formula, symmetry, functional, electron density of states mass [m_e], effective density of conduction states at 300 K [per cm³], distance to the next conduction band [eV], hole mass [m_e], hole density of states mass [m_e], effective density of valence states at 300 K [per cm³]
Nd6N3S4Cl, Pnma, DFT (r2SCAN), 1.6, 5e+19, 0.00, 7.1, 9.1, 6.9e+20
C23H14N2, P21, r2SCAN+rVV10, 7.7, 5.4e+20, 0.00, 5.0, 6.8, 4.5e+20
In2PaVO8, Cmmm, DFT (r2SCAN), 1.9, 6.6e+19, 0.29, 2.3, 2.9, 1.2e+20
Fr4Ca3H10, I4/mmm, DFT (r2SCAN), 1.6, 5.1e+19, 0.29, 1.4, 3.0, 1.3e+20